Computed values

PaMnSbO6 in P-31c
functional: r2SCAN+U shifted to the HSE06 gap
zero-frequency electronic refractive index: 2.00
high-frequency relative permittivity: 4.00
refractive index at 589 nm: 2.05
static electronic birefringence: 0.148
birefringence at 589 nm: 0.157
Abbe's number: 31

Os3Al2Ge3 in P-4n2
functional: DFT (r2SCAN)
bulk modulus: 205 GPa

CuAu-ordered Ga2AsP in P-4m2, As vacancy, in the growth that favours it most
functional: r2SCAN with HSE06 band edges
E_f(q = +3, E_F = E_VBM): 1.99 eV
E_f(q = +2, E_F = E_VBM): 1.99 eV
E_f(q = +1, E_F = E_VBM): 1.80 eV
E_f(q = 0, E_F = E_VBM): 2.67 eV
E_f(q = -1, E_F = E_VBM): 3.20 eV
E_f(q = -2, E_F = E_VBM): 5.01 eV

TaTi2Ge2Si4 in C222
functional: optPBE-vdW
density of electronic states g(E) within roughly 0.2 eV on either side of the Fermi level: 0.322 states/eV per atom

Al5AgS8 in F-43m
functional: r2SCAN+rVV10
atomic volume: 18.4 Å^3/atom

HgCd3SeTe3 in P3m1
functional: PBEsol+D3
atomic volume: 32.4 Å^3/atom

Ir7La4Ge6 in Im-3m
functional: DFT (r2SCAN)
atomic volume: 18.8 Å^3/atom

glassy Hf0.4Y0.23Al0.21Zr0.16OxNy (N/(N+O) = 0.07)
functional: r2SCAN+rVV10
remark: a learned potential made the glass; this method failed its lab check; its conductivities tend to be low
600 K thermal conductivity by the Allen-Feldman (AF) method: 1.03 W/m·K

YAgOS in R-3m, on the lattice of YAgOSe
functional: DFT (r2SCAN)
calculated smallest direct gap: 1.158 eV

ZnAgCsS2 in Cmme
functional: r2SCAN+rVV10
cesium electric field gradient (V_zz): 2.24 ×10²¹ V/m²
η of the EFG at Cs: 0.68
magnitude of C_Q(Cs): 0.186 MHz
highest ν_NQR(Cs): 0.038 MHz
silver electric field gradient (V_zz): -22.8 ×10²¹ V/m²
η of the EFG at Ag: 0.36

ilmenite-type MgGeO3 in R-3, temperature: 300
functional: Boltzmann equation in the hybrid HSE06
average lattice thermal conductivity at 300 K from the Boltzmann transport equation (HSE06): 16.33 W/m·K
phonon thermal conductivity κ_ph in the direction where it is lowest, from the Boltzmann equation with HSE06 at 300 K: 13.96 W/m·K
max/min LTC anisotropy at 300 K (DFT-HSE06 + BTE): 1.25
HSE06-BTE average phonon linewidth normalized by frequency at 300 K: 1.21 %
relative coherence contribution to the lattice thermal conductivity at 300 K (BTE, HSE06): 2.30 %

NiAgBaF6 in C2
functional: GW (G₀W₀@r2SCAN)
renormalisation factor Z at the valence-band maximum: 0.53
Z factor at the conduction band edge: 0.65

Zr2IrAu in Amm2
functional: DFT (r2SCAN)
E_f: -0.80 eV per atom

Cu2ScY3 in Pmc21
functional: DFT (r2SCAN)
Y 4d orbital occupancy per atom: 2.2
occupied Y 4d band center relative to the Fermi level: -1.46 eV
Sc 3d orbital occupancy per atom: 1.7
occupied Sc 3d band center relative to the Fermi level: -1.18 eV
Cu 3d orbital occupancy per atom: 9.7
occupied Cu 3d band center relative to the Fermi level: -3.40 eV

Ga2Te2S in Cc
functional: r2SCAN+rVV10 shifted to the HSE06 gap
calculated absorption edge offset above E_g: 0.30 eV
direct optical absorption onset E_onset at 10 μm⁻¹: 2.92 eV
direct absorption coefficient at 589 nm: 0.00 per μm
theoretical maximum power conversion efficiency of a 0.5 μm thick solar cell from direct absorption: 11.3 %

MgCoCm2O6 in P21/c
functional: r2SCAN+U shifted to the HSE06 gap
calculated absorption edge offset above E_g: 0.12 eV
direct optical absorption onset E_onset at 10 μm⁻¹: 2.76 eV
direct absorption coefficient at 589 nm: 0.00 per μm
theoretical maximum power conversion efficiency of a 0.5 μm thick solar cell from direct absorption: 9.0 %

BaKHI2 in P4/nmm
functional: r2SCAN+rVV10
I 5p orbital occupancy per atom: 5.7
mean energy of the filled iodine 5p states measured from the valence band edge: -1.60 eV

Ru5V4Sc in P4/mmm
functional: DFT (r2SCAN)
magnetic moment: 0.00 μB per atom

Cd2SrTeO6 in R-3
functional: DFT (r2SCAN)
remark: doubtful
harmonic mean of the directional hole effective masses: 3.119 m0

C14H16N2O6Zn in P-1
functional: r2SCAN+rVV10
m_e* (22° from [100]): 0.94 m0
electron effective mass m_e* at 17° to [111]: 2.2 m0
electron effective mass at 28° from the b axis: 5.8 m0

1T-IrTe2
functional: r2SCAN+rVV10
rigidity modulus: 26.5 GPa
Young's modulus (Y): 69.8 GPa
negative ratio of transverse to axial strain: 0.32
crystal density: 10.2 g cm⁻³
B: 57.3 GPa
universal anisotropic index: 1.1
experiment: density = 10.3 g/cm³ (X-ray density), bulk modulus = 132 GPa

Zn4Cu in I4/m
functional: DFT (r2SCAN)
bulk modulus: 108 GPa

ZnHf5 in P-62m
functional: optB86b-vdW
E_f: 0.00 eV per atom

PdCdCs2Cl6 in I4/mmm
functional: hybrid DFT (HSE06)
calculated band-gap energy: 1.83 eV